With DFT (r2SCAN), we obtain for BaMg6Sn2 (No. 123) a unit cell volume (Z = 1) of 239.8 Å³.
Calculations on NaCuP6O16 (No. 12) with DFT (r2SCAN) yield a volume of the unit cell (48 atoms) of 555.3 Å³ and a volume per atom of 11.57 Å³.